Calculated properties

compound	method	interlayer distance at the interface [Å]
Ag(111) on Mg-ended KMgF3(001) (cubic perovskite structure)	r2SCAN+rVV10	2.92
Rh(001) on MgGa2O4(001) (spinel structure)	r2SCAN+rVV10	2.20
interface between copper(001) and potassium bromide (001) (rock salt type)	r2SCAN+rVV10	2.88
interface between niobium(110) and Zr-terminated strontium zirconate (101) (orthorhombic perovskite type)	r2SCAN+rVV10	1.74